{"compound": "C2 Dy1 Ni1", "space_group": "Amm2", "method": "r2SCAN", "conventional cell volume (8 atoms) [Å³]": 96.08}
{"compound": "Se1 Sr3 Te2", "space_group": "C2/m", "method": "PBEsol", "conventional cell volume [Å³]": 406.2, "number of formula units Z": 2}